First-principles data

Compound & Symmetry & Case & Functional & Remark & Result \\
\hline
La2PdPtGe4 & Amm2 & 1 + 1 superlattice & DFT (r2SCAN) & - & D(E) averaged from about 0.4 eV below to about 0.4 eV above EF 0.368 states/eV per atom \\
W2Re3O2N8H5 & P1, #1 & - & hybrid DFT (HSE06) & - & calculated band gap 1.03 eV \\
β-bismuth(III) oxide & - & Er-on-Bi substitution, at the allowed chemical potentials that minimize its formation energy & r2SCAN with HSE06 band edges & further charges may be stable & ΔHf (EF = E_VBM + Eg/2) 0.84 eV \\
Rb3AuF7 & P4/mbm, #127 & - & DFT (r2SCAN) & - & magnitude of ms(Au) with SOC 0.41 μ_B \\
NaGaIn2I6 & R-3 & - & r2SCAN+SOC & - & cell volume per atom 39.8 Å³/atom \\
Sr3Ir2Sb3 & Cmcm, #63 & - & r2SCAN+rVV10 & - & worst-axis ρ0λ 49.3 ×10⁻¹⁶ Ω m² \\
YScZn2 & Fm-3m, #225 & - & DFT (r2SCAN) & - & Y 4d projected DOS at the Fermi level (states/eV per Y atom) 1.11; Sc 3d projected DOS at the Fermi level (states/eV per Sc atom) 1.59; Zn 3d projected DOS at the Fermi level (states/eV per Zn atom) 0.021 \\
Sb2TeS2 & R3m, #160 & holes & r2SCAN + SOC & The undoped crystal's own electrons and holes change the coefficient by 10 μV/K or more up to 10¹⁸ per cm³ at 600 K and up to 10¹⁹ at 900 K, and the second set's often at heavier doping and lower temperature too. Those values hang on the gap, and on giving electrons and holes the same relaxation time. r2SCAN usually makes a gap too narrow. HSE06 gives these bands a gap of 0.70 eV & thermopower at 600 K for a doping level of 1e+18 cm⁻³ 465 uV/K; thermopower at 600 K for a doping level of 1e+19 cm⁻³ 457 uV/K; thermopower at 600 K for a doping level of 1e+20 cm⁻³ 274 uV/K; thermopower at 600 K for a doping level of 1e+21 cm⁻³ 118 uV/K \\
RbOs2O8 & P-1, #2 & - & r2SCAN+rVV10 & - & formation energy from the elements -1.23 eV per atom \\
KBePO4 (potassium beryllium phosphate) & Pna21, #33 & - & DFT (r2SCAN) & - & highest LO frequency of the IR-active modes 1257 1/cm \\
CaRuPF & P4/nmm, #129 & - & hybrid DFT (HSE06) & - & calculated band gap 0.00 eV \\
Y2IrPdSi4 & Amm2, #38 & - & DFT (r2SCAN) & - & ε2 at 0.5 eV excluding the intraband (Drude) term 47; ε2 at 0.75 eV excluding the intraband (Drude) term 38; ε2 at 1 eV excluding the intraband (Drude) term 29; ε2 at 1.25 eV excluding the intraband (Drude) term 21; ε2 at 1.5 eV excluding the intraband (Drude) term 17; ε2 at 2 eV excluding the intraband (Drude) term 13 \\
ordered Ga0.5Al0.5Sb & R3m, #160 & - & HSE06 + SOC & - & intrinsic Seebeck coefficient at 600 K with DOS scattering -670 uV/K; intrinsic Seebeck coefficient at 900 K with DOS scattering -439 uV/K \\
ordered AlSb0.5As0.5 & C2, #5 & - & r2SCAN+rVV10 & - & bulk modulus 66 GPa \\
AlSb2O6 & P321, #150 & - & DFT (r2SCAN) & - & Al 3p projected DOS at the Fermi level (states/eV per Al atom) 0.018; Sb 5s projected DOS at the Fermi level (states/eV per Sb atom) 0.29; Sb 5p projected DOS at the Fermi level (states/eV per Sb atom) 0.028; O 2p projected DOS at the Fermi level (states/eV per O atom) 0.12 \\
SrPd4F12 & Im-3, #204 & (110) face, outermost layer half a plane of F, subsurface 2 F and F and, on the other side, outermost layer half a plane of F, subsurface F & DFT (r2SCAN) & - & mean direction-averaged surface stress (tensile positive) 0.1 N/m \\